First-principles data

WC gives a Zn substitutional on Ta (Zn_Ta) in double perovskite strontium aluminum tantalate in Fm-3m (1 in 4) a largest atomic spin magnetic moment of 0.280 Bohr magnetons.